Simulation summary

compound & space group & case & theory & remark & result \\
\hline
monoclinic Ca3Mn3(AsO4)4 & P2_1/c & - & HSE06 & - & sizes of the largest moments within atomic spheres (Mn) 4.17 μB \\
Ge0.938Mg0.062Se & Pnma & random substitutional alloy & r2SCAN+rVV10 & - & mixing energy 26.6 meV/atom; interaction parameter 0.908 eV per shared site; density 5.23 g/cm³; volume above Vegard's law 0.6 % \\
NiPt3 & Pmm2 & - & r2SCAN & - & site moments (Ni) 1.13 μB \\
cubic MnCu4Sn & F-43m & - & r2SCAN & - & states at Fermi level with spin-orbit coupling 0.15 per eV per atom \\
TlFeS2 & C2/m & - & r2SCAN + SOC & - & magnetic anisotropy constant 0.18 MJ/m³; magnetic anisotropy energy 0.11 meV per magnetic atom \\
hexagonal ZrNb2B6 & P6/mmm & - & r2SCAN & - & states at the Fermi level per eV per atom of its element (Zr 4d) 0.32; states at the Fermi level per eV per atom of its element (Nb 4d) 0.69; states at the Fermi level per eV per atom of its element (B 2p) 0.086 \\
Zn3(AsO4)2 & P21/c & - & r2SCAN & - & percent change of axes for 1 percent of volume (a) -0.02; percent change of axes for 1 percent of volume (b) 0.43; percent change of axes for 1 percent of volume (c) 0.32 \\
hexagonal Pt2Zn3In2 & P6_3/mmc & - & r2SCAN & - & interband ε2 (0.5 eV) 73; interband ε2 (0.75 eV) 56; interband ε2 (1 eV) 40; interband ε2 (1.25 eV) 25; interband ε2 (1.5 eV) 19; interband ε2 (2 eV) 8.3 \\
triclinic AgRuH2Cl8 & P-1 & - & r2SCAN+rVV10 shifted to the HSE06 gap & - & refractive index at 589 nm (at 4° from c) 1.84; refractive index at 589 nm (nearly perpendicular to the ac plane) 2.52; refractive index at 589 nm (at 10° from a) 2.58 \\
rock-salt niobium(IV) carbide & Fm-3m & at 300 K & r2SCAN & - & median free path (heat carriers) 260 nm; median speed (heat carriers) 3.2 km/s; median lifetime (heat carriers) 79 ps \\
monoclinic ordered Ba3BiI0.5Br1.5 & C2/m & - & r2SCAN+rVV10 & - & states at the Fermi level per eV per atom of its element (Ba 5d) 0.66; states at the Fermi level per eV per atom of its element (Bi 6s) 0.008; states at the Fermi level per eV per atom of its element (Bi 6p) 0.071; states at the Fermi level per eV per atom of its element (I 5p) 0.028; states at the Fermi level per eV per atom of its element (Br 4p) 0.030 \\
CrPSeS3 & C2/m & - & r2SCAN+rVV10 & - & isochoric specific heat at 298 K 0.498 J/(g K) \\
monoclinic Ag2SiTe3 & Cc & - & r2SCAN and r2SCAN+rVV10 & signs depend on the cell's orientation & ions' part of the Pockels coefficient (r11) -2.35 pm/V; ions' part of the Pockels coefficient (r42) -0.84 pm/V; ions' part of the Pockels coefficient (r62) 0.51 pm/V; ions' part of the Pockels coefficient (r23) 0.02 pm/V; ions' part of the Pockels coefficient (r21) 0.64 pm/V; ions' part of the Pockels coefficient (r13) -1.02 pm/V \\
rhombohedral Sr2CuO2Br & R-3m & fluorine-for-oxygen substitution, in the growth that favours it most & r2SCAN with HSE06 band edges & - & formation energy with Fermi level at valence band top (charge +1) -0.12 eV; formation energy with Fermi level at valence band top (charge 0) 2.83 eV; formation energy with Fermi level at valence band top (charge -1) 6.09 eV; formation energy with Fermi level at valence band top (charge -2) 10.69 eV \\
trigonal SrCaGe & P31m & - & HSE06 & - & calculated widest gap near the Fermi level 0.220 eV; calculated gap between filled and empty levels 0.220 eV \\
rhombohedral CaLa4Y2 & R-3m & - & r2SCAN & - & shear modulus 17.9 GPa; Young's modulus 43.4 GPa; Poisson ratio 0.21; density 4.88 g/cm³; hydrostatic bulk modulus 25.3 GPa; universal anisotropy index 1.3 \\
monoclinic CoTeO4 & P2_1/c & - & r2SCAN & - & formation energy -1.14 eV/atom \\
rhombohedral magnesium hexafluorogermanate (MgGeF6) & R-3 & - & r2SCAN & - & energy above hull 0.0 meV/atom; cohesive energy 4.50 eV/atom; density 3.68 g/cm³ \\
hexagonal Zr3BeB5 & P-62m & spin-orbit: if heavy & r2SCAN & - & phonon-limited resistivity at 300 K along the best direction in r2SCAN, with any correction for spin-orbit coupling 8.18 μΩ cm; ratio of the highest to the lowest resistivity by direction in r2SCAN, with any correction for spin-orbit coupling 1.45; phonon-limited resistivity at 77 K by Ziman's formula in r2SCAN, with any correction for spin-orbit coupling 0.49 μΩ cm; rise of the phonon-limited resistivity with temperature at 300 K 0.503 % per K; Drude lifetime of the electrons at 300 K in r2SCAN, with any correction for spin-orbit coupling 23.7 fs; plasma energy in r2SCAN, with any correction for spin-orbit coupling 4.76 eV \\
monoclinic lanthanum zirconium oxide (La2Zr2O7) & C2/m & (110) slab, O-terminated, with O and La beneath & r2SCAN & - & filled surface states above valence top 0.44 eV; tensile surface stress averaged over directions 1.2 N/m \\
monoclinic disodium tetrahydrogen orthotellurate (Na2H4TeO6) & C2/c & - & r2SCAN+rVV10 & - & bulk modulus 44 GPa \\
monoclinic AuZn2Ga8 & C2/m & - & r2SCAN & - & mean Bader charge (Au) -0.95 e; mean Bader charge (Zn) 0.23 e; mean Bader charge (Ga) 0.06 e \\
orthorhombic rhodium orthovanadate (RhVO4) & Cmmm & double counting: following, bands: pbesol, kelvin: 600 & PBEsol+DMFT at 600 K, paramagnetic & - & paramagnet's gap by DMFT 0.0 eV; paramagnet's largest lasting local moment along one axis by DMFT 0.06 μB; largest instantaneous local moment along one axis by DMFT 1.33 μB \\
KBr(100) grown on KHgF3(100) & - & - & r2SCAN+rVV10 with HSE06 band edges & - & valence offset (film less substrate) -0.0240 eV; conduction offset (film less substrate) 3.33 eV \\
monoclinic scandium oxide fluoride & - & - & HSE06 & - & calculated band gap 6.45 eV \\
tetragonal Ti2MnNiPt2Ga2 & P-4m2 & - & r2SCAN & - & states at the Fermi level 0.61 per eV per atom \\
rhombohedral Na3TaSeS3 & R3m & - & r2SCAN+rVV10 & - & electron density of states mass 4.4 m_e; effective density of conduction states at 300 K 2.3e+20 per cm³; distance to the next conduction band 0.00 eV; hole mass 10 m_e; hole density of states mass 15 m_e; effective density of valence states at 300 K 1.4e+21 per cm³ \\
hexagonal SrCuAs & P6_3/mmc & selenium-for-arsenic substitution & r2SCAN with HSE06 band edges & - & transition level above valence band (+1/0) 0.51 eV; transition level below conduction band (+1/0) 0.03 eV \\
wurtzite-stannite Cu2MgSiSe4 & - & chromium-for-magnesium substitution & r2SCAN with HSE06 band edges & further charges may be stable & zero phonon line (hole capture at charge -1) 1.37 eV; relaxation energy (hole capture at charge -1) 0.12 eV; emission peak if radiative (hole capture at charge -1) 1.24 eV; emission width at 300 K (hole capture at charge -1) 0.19 eV \\
hexagonal MoRu7 & P-6m2 & - & r2SCAN & - & thermal pressure at 300 K (a) 5.4 MPa/K; thermal pressure at 300 K (b) 5.4 MPa/K; thermal pressure at 300 K (c) 7.5 MPa/K \\
cubic ScIn6Se2S6 & Fm-3m & - & r2SCAN & - & density 5.12 g/cm³; cohesive energy 3.57 eV/atom; states at Fermi level 0.374 per eV per atom \\
monoclinic calcium fluorotitanate (CaTiF6) & C2/m & (100) slab, 8.2 Å film & HSE06 & - & surface electron affinity 4.04 eV \\